{"formula": "SnHfSi2O8", "sg": "#10", "xc": "DFT-PBEsol", "cell volume V [Å³]": 120.3, "number of atoms in the cell": 12, "volume per atom [Å³]": 10.02}